Simulation summary

Crystal  Space group  Case  Functional  Remark  Result
HfZrPtS6  Cm  -  r2SCAN+rVV10  -  average nearest-neighbor distance at the 3-coordinate S site 2.508 Å
Ag(111) on a LaPt₂(111) substrate  -  -  r2SCAN+rVV10  -  work of separation per unit area 2.50 J m⁻²; minimum atom–atom distance between film and substrate 2.78 Å; interfacial contact potential 0.80 eV
(0 0 1) Mg₄Sn₃ surface  Immm, No. 71  11.3 Å film  HSE06 hybrid DFT  doubtful: it includes the strain energy of another functional's geometry  specific surface energy 0.7 J m⁻²
Ca4Ag3  R-3m  -  r2SCAN meta-GGA  -  width of the photon-energy range with hyperbolic dispersion 0.00 eV; average interband ε₂ between 800 and 2500 nm 38
Zn₂SiTe₄  I4̄2m, No. 121  -  r2SCAN and r2SCAN+rVV10  -  static dielectric constant 10
NaCaCoH₆  F4̄3m, No. 216  -  optB88-vdW  -  electron effective mass m* 0.71 m0
YPdGa₄  Cmcm, No. 63  -  r2SCAN meta-GGA  -  calculated E_g 0.0 eV
Pm-3m TmAu(110) on Pm-3m CsBr(110)  -  -  r2SCAN+rVV10  this method failed a lab check: work of separation  work of separation per unit area 0.50 J m⁻²
Ag₃HfCl₈  C222, No. 21  -  r2SCAN+rVV10  -  electric field gradient V_zz at Hf 7.75 ×10²¹ V/m²; electric field gradient asymmetry η at the hafnium nucleus 0.71; size of the Hf NMR quadrupolar coupling C_Q 632 MHz; frequency of the uppermost Hf NQR line 128 MHz
ZrSiO₄  I4₁/amd, No. 141  vacancy-hydrogen pair (V_Si–Hᵢ)  HSE06 hybrid DFT  v_Si can rearrange into a lower defect  association energy (Fermi level in the middle of the gap, positive means attraction) 3.61 eV; association energy (Fermi level at the host's own trapped electron's level, positive means attraction) 0.32 eV
Au2Zn  Immm  -  r2SCAN meta-GGA  -  imaginary part of the interband dielectric function at 3 eV 5.7; imaginary part of the interband dielectric function at 5 eV 4.3
MgTa2N4  Cmcm  -  r2SCAN meta-GGA  -  size of the Ta NMR quadrupolar coupling C_Q 724 MHz; frequency of the uppermost Ta NQR line 148 MHz
BaSnBi  Immm, No. 71  -  r2SCAN+rVV10  -  mean atomic volume 38 Å3/atom
Ba₂PdF₆(100) with an Al(100) overlayer  -  -  r2SCAN+rVV10 with HSE06 band edges  this method failed a lab check: a barrier's change between two metals on one substrate  electron Schottky barrier 1.25 eV; hole Schottky barrier 2.77 eV
TlCoTc₂O₈  C2/m, No. 12  -  r2SCAN+U  -  absolute value of the spin moment μ_S at the Co site (SOC included) 2.46 μ_B; absolute value of the spin moment μ_S at the Tc site (SOC included) 0.17 μ_B; net spin moment with SOC 2.00 μB per formula unit
Ta6NbPd  Cmmm  -  r2SCAN meta-GGA  -  mean Bader effective charge Q_B of Ta 0.20 e; mean Bader effective charge Q_B of Nb 0.11 e; mean Bader effective charge Q_B of Pd -1.33 e